DFT results

Ba3 O6 Sc2 in I4/mmm, No. 139 by PET-MAD-S 1.6 (machine-learned potential) → frequency of the lowest Γ-point optical mode (negative values denote imaginary frequencies) 71.28 cm⁻¹, direction-averaged lattice contribution to the thermal conductivity at 300 K 4.319 W/(m·K), phonon thermal conductivity κ_ph in the plane normal to c at 300 K 5.139 W/(m·K), lattice thermal conductivity κ_L along c at 300 K 2.679 W/(m·K), isotopically pure lattice thermal conductivity κ_pure at 300 K, averaged over x, y and z 4.328 W/(m·K)
Al1 Ba2 Ge2 Li1 in Ibam, No. 72, temperature: 300, mass of: Ba, mass: 39.1 by Boltzmann equation in r2SCAN+rVV10, with Ba's mass set to 39.1 → mean relative phonon linewidth at 300 K (BTE, r2SCAN, one element's mass changed) 1.40 %, coherence fraction κ_C/(κ_P + κ_C) at 300 K from r2SCAN BTE calculations with one element's mass modified 4.00 %, r2SCAN BTE 4ph share of heat-carrying phonon scattering at T = 300 K with mass substitution on one element 6.0 %, mean free path above which phonons carry half of the heat at 300 K (Boltzmann transport equation, r²SCAN, altered mass for one element) 26.6 nm